DFT results

Within r²SCAN, BaScMgSn2 intermetallic (I-4m2) is found to have an energy above hull of 49 meV/atom, a cohesive energy of 3.51 eV/atom, a states at Fermi level of 0.68 per eV per atom, an unenhanced Sommerfeld coefficient of 8.00 mJ/(mol K²), a density of 4.89 g/cm³ and a formation energy with spin-orbit coupling of -0.652 eV/atom.
Within r²SCAN+rVV10, HgIn2ThBr6 (P1) is found to have an energy above hull of 49 meV/atom, a cohesive energy of 3.37 eV/atom, a states at Fermi level of 0.02 per eV per atom, an unenhanced Sommerfeld coefficient of 0.6 mJ/(mol K²), a density of 5.70 g/cm³ and a formation energy with spin-orbit coupling of -1.233 eV/atom.